Computed values

Crystal, Space group, experiment, Functional, Result
orthorhombic VRhCuS4, Imma, -, r2SCAN, modulus of rigidity 40.4 GPa; Young modulus 108 GPa; Poisson coefficient 0.34; crystal density 4.86 g cm⁻³; incompressibility K 110 GPa; universal anisotropy index A^U 0.06
YbIn2Se4, Cccm, -, r²SCAN+rVV10, modulus of rigidity 18.4 GPa; Young modulus 47.8 GPa; Poisson coefficient 0.30; crystal density 6.38 g cm⁻³; incompressibility K 38.6 GPa; universal anisotropy index A^U 1.2
orthorhombic AuRb3H4, Pmmn, -, r2SCAN, modulus of rigidity 8.4 GPa; Young modulus 21.9 GPa; Poisson coefficient 0.30; crystal density 4.51 g cm⁻³; incompressibility K 17.9 GPa; universal anisotropy index A^U 2.7
tetragonal CdK3H5, I4/mcm, -, r2SCAN, modulus of rigidity 12.2 GPa; Young modulus 29.5 GPa; Poisson coefficient 0.21; crystal density 2.32 g cm⁻³; incompressibility K 16.7 GPa; universal anisotropy index A^U 0.26
tetragonal GaCoCa, P4/nmm, -, r2SCAN, modulus of rigidity 37.5 GPa; Young modulus 90.7 GPa; Poisson coefficient 0.21; crystal density 4.64 g cm⁻³; incompressibility K 51.7 GPa; universal anisotropy index A^U 0.53
tetragonal Pd9Sc2Te, P4/mmm, -, r2SCAN, modulus of rigidity 53.4 GPa; Young modulus 144 GPa; Poisson coefficient 0.34; crystal density 10.2 g cm⁻³; incompressibility K 154 GPa; universal anisotropy index A^U 0.33
rhombohedral Cu2Pt7Ba3, R-3m, -, r2SCAN, modulus of rigidity 47.4 GPa; Young modulus 126 GPa; Poisson coefficient 0.33; crystal density 13.4 g cm⁻³; incompressibility K 124 GPa; universal anisotropy index A^U 0.08
orthorhombic ZnMnCr, Imm2, -, r2SCAN, modulus of rigidity 60.9 GPa; Young modulus 150 GPa; Poisson coefficient 0.23; crystal density 6.70 g cm⁻³; incompressibility K 93.1 GPa; universal anisotropy index A^U 3.5
tetragonal Al11Ti5, I-4m2, -, r2SCAN, modulus of rigidity 87 GPa; Young modulus 210 GPa
Sc5BiSb4, Immm, -, r²SCAN+rVV10, modulus of rigidity 40.9 GPa; Young modulus 103 GPa; Poisson coefficient 0.26; crystal density 6.00 g cm⁻³; incompressibility K 71.1 GPa; universal anisotropy index A^U 1.0
orthorhombic PtPd8Sb2, Immm, -, r2SCAN, modulus of rigidity 40.7 GPa; Young modulus 113 GPa; Poisson coefficient 0.39; crystal density 11.8 g cm⁻³; incompressibility K 163 GPa; universal anisotropy index A^U 1.0
FeAl, P4/mmm, FeAl (Pm-3m): Young's modulus = 260 GPa, r2SCAN, modulus of rigidity 58 GPa; Young modulus 148 GPa